Crystal; Symmetry; System; Functional; Remark; Defect formation enthalpy with the Fermi energy at midgap [eV]
orthorhombic diruthenium trisilicide; -; N_{Si} defect, defect on 8d at 0.13, 0.4, 0.4, under the growth conditions where it forms most easily; r2SCAN with HSE06 band edges; further charges may be stable; 5.00
Ag2BeGeS4; I-4; v_{Ge} defect, growth conditions most conducive to defect formation; r2SCAN with HSE06 band edges; further charges may be stable; 2.40
SrGaTaO5; C2/c; Ti_{Ta} defect, growth conditions most conducive to defect formation; r2SCAN with HSE06 band edges; -; 0.47
In2MoO4(TeO3)2; P21/c; Te on Mo's site, in the growth that favours it most; r2SCAN+rVV10 with HSE06 band edges; further charges may be stable; 1.36